DFT results

When the 193Ir Mössbauer spectrum of Y5Co2Ir (I4/mcm) is calculated with r²SCAN, the Ir Mössbauer shift δ (w.r.t. Ir metal) is 2.04 mm/s. When the 193Ir Mössbauer spectrum of Zr2MoIr (Fm-3m) is calculated with r²SCAN, the Ir Mössbauer shift δ (w.r.t. Ir metal) is 1.44 mm/s and the quadrupolar splitting for Ir is 0.00 mm/s. We ran r²SCAN on the 193Ir Mössbauer spectrum of Ba8IrPtAu2 (P2/m) and found that its Ir Mössbauer shift δ (w.r.t. Ir metal) is 3.06 mm/s. We ran r²SCAN on the 193Ir Mössbauer resonance in Ga5IrNi4 (#123) and found that its Ir Mössbauer shift δ (w.r.t. Ir metal) is -0.94 mm/s. We ran r²SCAN on the 193Ir Mössbauer resonance in AlZn2Ir2NiHf3 (#38) and found that its Ir Mössbauer shift δ (w.r.t. Ir metal) is 1.80 mm/s. When the 193Ir Mössbauer resonance in InIr2Si2 (#139) is calculated with r²SCAN, the Ir Mössbauer shift δ (w.r.t. Ir metal) is 0.73 mm/s. When the 193Ir Mössbauer resonance in Zn2Ir2Cr (#139) is calculated with r²SCAN, the Ir Mössbauer shift δ (w.r.t. Ir metal) is 0.01 mm/s. When the 193Ir Mössbauer resonance in IrP3O9 (#9) is calculated with r²SCAN, the Ir Mössbauer shift δ (w.r.t. Ir metal) is -2.80 mm/s.